MgPd(110) grown on NiSi(111) by r2SCAN+rVV10 → work of interfacial separation 2.56 J/m², minimum atom–atom distance between film and substrate 2.32 Å, contact potential difference (CPD) -0.633 eV
AlInP<sub>2</sub>(100) [zincblende (110)] grown on ZnSnAs<sub>2</sub>(110) by r2SCAN+rVV10 → work of separation (WoS) 1.83 J/m², d<sub>min</sub> across the interface 2.36 Å, dipole-induced energy shift at the interface 0.04 eV
LiZnN(110) grown on Si(110), coincidence cell 2 by r2SCAN+rVV10 → work of interfacial separation 2.17 J/m², minimum atom–atom distance between film and substrate 1.76 Å, dipole-induced potential shift at the interface -2.22 eV
LaRu<sub>2</sub>(110) grown on ZnSnF<sub>6</sub>(01-12) by r2SCAN+rVV10 (remark: this method failed a lab check: work of separation) → work of interfacial separation 2.78 J/m²